First-principles data

Crystal	Space group	Functional	Result
BaMoF6	#2	r2SCAN+U	net moment 0.25 μB/atom
Co13Ni10B6	#225	DFT-r2SCAN	volume 9.6 Å³/atom